Calculated properties

With DFT-r2SCAN, we obtain for half-Heusler HfPtSn a ν of the strongest IR band of 171 cm-1, a highest infrared intensity among the vibrational modes of 238 km/mol, a total intensity of the IR-active modes of 404 km/mol and a highest polar longitudinal optical phonon frequency of 187 cm-1.